When AlGaHgSe4 (space group #82) is calculated with r2SCAN+rVV10, the mean Bader basin volume (Hg) is 25.7 Å³, the mean Bader basin volume (Ga) is 14.5 Å³, the mean Bader basin volume (Al) is 6.4 Å³ and the mean Bader basin volume (Se) is 33.1 Å³.